tetragonal SrLa₂SnN (P4/mmm) was studied in r²SCAN+rVV10, where its colour parameter L* equals 68, its color coordinate a* equals 2, its CIE b* equals -7 and its chroma (C*ab) equals 7.
Within DFT-r2SCAN, monoclinic Sr₃Mg₇Pt₄ (C2/m) is found to have a colour parameter L* of 85, a color coordinate a* of -3, a CIE b* of 8 and a chroma (C*ab) of 9.
Within DFT-r2SCAN, monoclinic La₂GaAl₂ (C2/m) is found to have a colour parameter L* of 77, a color coordinate a* of 0.00, a CIE b* of -1 and a chroma (C*ab) of 1.
Within DFT-r2SCAN, tetragonal Ca₂Cu₃AgSb₄ (P4̄m2) is found to have a colour parameter L* of 71, a color coordinate a* of -1, a CIE b* of -6 and a chroma (C*ab) of 6.
Y2NiPt2 (Immm) was studied in DFT-r2SCAN, where its colour parameter L* equals 79, its color coordinate a* equals 0.00, its CIE b* equals 4 and its chroma (C*ab) equals 4.
orthorhombic Ca₂Pt₃Si₅ (Ibam) was studied in DFT-r2SCAN, where its colour parameter L* equals 72, its color coordinate a* equals 5, its CIE b* equals 3 and its chroma (C*ab) equals 6.
hexagonal La₃TiBi₅ (P6₃/mcm) was studied in r²SCAN+rVV10, where its colour parameter L* equals 75, its color coordinate a* equals 2 and its CIE b* equals -3.
trigonal BaCd₂SbP (P3m1) was studied in r²SCAN+rVV10, where its colour parameter L* equals 71, its color coordinate a* equals 2, its CIE b* equals 1 and its chroma (C*ab) equals 2.
Within DFT-r2SCAN, monoclinic Ca₃Ru₂Ge₄ (C2/m) is found to have a colour parameter L* of 72, a color coordinate a* of 1, a CIE b* of -3 and a chroma (C*ab) of 3.
tetragonal MgPt₅Ga (P4/mmm) was studied in DFT-r2SCAN, where its colour parameter L* equals 81, its color coordinate a* equals 3, its CIE b* equals -4 and its chroma (C*ab) equals 5.
NbSnSb (Fmmm) was studied in DFT-r2SCAN, where its colour parameter L* equals 77, its color coordinate a* equals 0.00, its CIE b* equals -1 and its chroma (C*ab) equals 1.
cubic CuPd₂O₄ (Fd3̄m) was studied in r²SCAN+U, where its colour parameter L* equals 79, its color coordinate a* equals -11, its CIE b* equals 18 and its chroma (C*ab) equals 21.
cubic CoPt₆Cu (Fm3̄m) was studied in DFT-r2SCAN, where its colour parameter L* equals 87, its color coordinate a* equals 1, its CIE b* equals 3 and its chroma (C*ab) equals 3.
monoclinic Sr₃Pd₇Sb₂ (P2/m) was studied in DFT-r2SCAN, where its colour parameter L* equals 75, its color coordinate a* equals 0.00, its CIE b* equals 0.00 and its chroma (C*ab) equals 0.00.
tetragonal MgFeGe (P4/nmm) was studied in DFT-r2SCAN, where its colour parameter L* equals 70, its color coordinate a* equals 3, its CIE b* equals 1 and its chroma (C*ab) equals 3.
tetragonal NbV₅Rh₂ (P4̄m2) was studied in DFT-r2SCAN, where its colour parameter L* equals 86, its color coordinate a* equals -1, its CIE b* equals 6 and its chroma (C*ab) equals 6.
monoclinic TaMoAu (P2₁/m) was studied in DFT-r2SCAN, where its colour parameter L* equals 78, its color coordinate a* equals 1, its CIE b* equals -3 and its chroma (C*ab) equals 3.
Within DFT-r2SCAN, orthorhombic La₂Cu₃Sn (Fmmm) is found to have a colour parameter L* of 77, a color coordinate a* of 5, a CIE b* of 6 and a chroma (C*ab) of 8.
rhombohedral CaPd₄CuGa₂ (R3̄m) was studied in DFT-r2SCAN, where its colour parameter L* equals 79, its color coordinate a* equals 0.00, its CIE b* equals 6 and its chroma (C*ab) equals 6.
Within DFT-r2SCAN, monoclinic Cu₂Au₄Zn₅ (P2/m) is found to have a colour parameter L* of 85, a color coordinate a* of -1, a CIE b* of 2 and a chroma (C*ab) of 2.
tetragonal SrNiRhSn₂ (P4/nmm) was studied in DFT-r2SCAN, where its colour parameter L* equals 77, its color coordinate a* equals 4, its CIE b* equals 6 and its chroma (C*ab) equals 7.
Within DFT-r2SCAN, tetragonal Ti₂MnNiIr₂Ga₂ (P4̄m2) is found to have a colour parameter L* of 77, a color coordinate a* of 1, a CIE b* of 0.00 and a chroma (C*ab) of 1.
Within DFT-r2SCAN, Sr2Pd3PtSi4 (P-4m2) is found to have a colour parameter L* of 84, a color coordinate a* of 0.00, a CIE b* of 14 and a chroma (C*ab) of 14.
Within DFT-r2SCAN, La2Pd2Pt4Si (I4/mmm) is found to have a colour parameter L* of 76, a color coordinate a* of 3, a CIE b* of 3 and a chroma (C*ab) of 4.